Simulation summary

Ti4PdC2 (Cmcm); r2SCAN; ε1 at 633 nm: 2.3; imaginary relative permittivity (2nk) at 633 nm: 15
CrMn₂Rh (P4/mmm); r2SCAN; ε1 at 633 nm: 3.0; imaginary relative permittivity (2nk) at 633 nm: 17